Calculated properties

perturbation theory (r2SCAN) run on Ba1 Bi1 K1 O7 U1 (space group No. 74), temperature: 900, bands: hse06, carriers: electrons, doping: 19 finished: ion-clamped dielectric constant passed to AMSET = 4.4
perturbation theory (r2SCAN) run on ordered ZnSe0.75S0.25 (space group No. 121), temperature: 300, bands: hse06, carriers: electrons, doping: 19 finished: ion-clamped dielectric constant passed to AMSET = 6.1
perturbation theory (r2SCAN) run on Na2GaAlSn4 (space group P21), temperature: 900, bands: hse06, carriers: electrons, doping: 19 finished: ion-clamped dielectric constant passed to AMSET = 19.6
perturbation theory (r2SCAN) run on Ca1 Ge2 Mg1 O6 (space group No. 15) finished: ion-clamped dielectric constant passed to AMSET = 3.2
perturbation theory (r2SCAN) run on Be4 Cd1 Te5 (space group No. 82), temperature: 900, bands: hse06, carriers: electrons, doping: 19 finished: ion-clamped dielectric constant passed to AMSET = 7.1
perturbation theory (r2SCAN) run on As4 Ga2 Mg1 Si1 (space group No. 121) finished: ion-clamped dielectric constant passed to AMSET = 10.3
perturbation theory (r2SCAN) run on Al1 As4 Au1 Si2 (space group No. 82), temperature: 600, bands: hse06, carriers: electrons, doping: 19 finished: ion-clamped dielectric constant passed to AMSET = 14.2